compound & space group & case & functional & static permittivity, as AMSET was given it & polar phonon's effective energy [meV] \\
\hline
SrCu2O2 & I4_1/amd & temperature: 300, bands: hse06, carriers: holes, doping: 19 & phonons at Γ and the response to a field (r2SCAN) & 13.5 & 29 \\
Li2Mg2Se3 & R-3m & temperature: 300, bands: hse06, carriers: holes, doping: 19 & phonons at Γ and the response to a field (r2SCAN+rVV10) & 13.3 & 38 \\